First-principles data

Q: What does DFT-PBEsol give for NdAuPb [P-3m1] (remark: another spin order may be lower)?
A: The total spin moment is 3.76 μB per formula unit.

Q: What does DFT-r2SCAN give for Ca7Tl3N2 [Cmmm]?
A: The magnetic moment is 0.00 μB per formula unit.

Q: What does DFT-r2SCAN give for ilmenite magnesium metastannate?
A: The net magnetic moment is 0.00 μB/formula unit.

Task: estimate the DFT-r2SCAN result for tetragonal Ti₄VGa₃ [I4/mmm, no. 139].
Answer: total magnetic moment 0.00 μB per formula unit

Q: What does DFT-r2SCAN give for Y5Ni2Sn [I4/mcm]?
A: The net moment per formula unit is 0.3 μB.

Q: What does v2-sregTM give for orthorhombic GdCoGe₃ [Fmm2, no. 42] (remark: another spin order may be lower)?
A: The total spin moment is 6.92 μB/formula unit.

Task: estimate the DFT-r2SCAN result for orthorhombic Mg₅Rh₁₄B₁₀ [Fmmm, no. 69].
Answer: total spin moment 0.00 μB per formula unit

Q: What does DFT-r2SCAN give for C14 ZrAl2 [P63/mmc]?
A: The net magnetic moment is 0.00 μB per formula unit.

Task: estimate the DFT-PBEsol result for cubic Sc₆Ga₂O [Fm3̄m, no. 225].
Answer: magnetic moment per formula unit 0.00 μB

Task: estimate the DFT-r2SCAN result for orthorhombic La₃Zn₃Si₂ [Cmcm, no. 63].
Answer: total spin moment 0.00 μB/formula unit

Task: estimate the DFT-r2SCAN result for NiSiN2 [Pna21].
Answer: total spin moment 0.00 μB/formula unit

Q: What does DFT-PBE give for orthorhombic Sr₃Al₂Si₂ [Immm, no. 71]?
A: The net moment per formula unit is 0.00 μB.